With r2SCAN, we obtain for SrCa<sub>2</sub>MgNi in P4/mmm an energy of formation of 0.01 eV per atom.
With r²SCAN+rVV10, we obtain for Ag<sub>2</sub>NCl<sub>3</sub> in C2/m a hole mass (along b) of 0.73 m_e, a hole mass (at 6° from the normal to the ab plane) of 4.2 m_e and a hole mass (at 6° from a) of 22 m_e.
With PET-OMat-S (machine-learned potential), we obtain for LaScO2Te in I4mm a lowest optical phonon at the zone centre (negative if imaginary) of 76.82 cm⁻¹.
With r²SCAN with HSE06's shift, we obtain for non-crystalline Si<sub>0.86</sub>Al<sub>0.14</sub>O<sub>0.611</sub>N<sub>0.879</sub> (remark: a learned potential made the glass) a calculated Tauc gap of 4.695 eV and a refractive index at 633 nm of 1.841.
With HSE06 + spin-orbit coupling, we obtain for p-type transport in CsAuCl<sub>4</sub> in C2/c a highest power factor over relaxation time (300 K) of 13 ×10¹⁰ W/(m K² s) and a highest power factor over relaxation time (900 K) of 18 ×10¹⁰ W/(m K² s).
With r²SCAN+U, we obtain for Sr<sub>3</sub>MnTi<sub>2</sub>O<sub>9</sub> in P-3m1 an isochoric specific heat at 298 K of 0.531 J/(g K).
With r²SCAN with HSE06 band edges, we obtain for F on O's site in BaTeO3 in P21/m (site 2e at 0.85 0.25 0.89, in the growth that favours it most) a formation energy with Fermi level in mid gap of 0.53 eV.
Calculations on CoC<sub>8</sub>O<sub>4</sub>F<sub>4</sub>·4H<sub>2</sub>O in P-1 with r²SCAN+U+rVV10 yield a net moment of 0.10 μB per atom.
With r2SCAN, we obtain for Pd<sub>5</sub>Cu<sub>2</sub>Sb in I4/mmm a states at Fermi level with spin-orbit coupling of 0.53 per eV per atom.
With AFQMC on cohesion (with the RPA's size correction), we obtain for Ag<sub>2</sub>CdSiTe<sub>4</sub> in I-42m a cohesive energy by AFQMC of 2.847 eV per atom and a share of the cohesive energy that comes from correlation of 52 %.
With r2SCAN, we obtain for MgAu<sub>2</sub>Al<sub>3</sub> in Pmc2<sub>1</sub> a states at the Fermi level of 0.25 per eV per atom.
Calculations on TlNbF<sub>6</sub> in R-3 with r²SCAN + spin-orbit coupling yield a valence spin splitting of 0.00 meV, a valence spin splitting coefficient α of 0.00 eV Å, a conduction spin splitting of 0.00 meV and a conduction spin splitting coefficient α of 0.00 eV Å.